Simulation summary

r2SCAN+D4 predicts that Ce2SiBr2 (#166) has a cell volume V (hexagonal axes, Z = 3) of 491.1 Å³ and a volume per atom of 32.74 Å³.
rev-vdW-DF2 gives magnesium metagermanate (#160) a cell volume (hexagonal axes, Z = 3) of 190.4 Å³ and a volume per atom of 12.70 Å³.
SevenNet-l3i5 (machine-learned potential) gives ReRu3Co2 (#38) a unit cell volume (Z = 2) of 159.1 Å³.
r2SCAN+rVV10 gives C7H12Cl3NO4 (#2) a unit cell volume (Z = 2) of 556.7 Å³.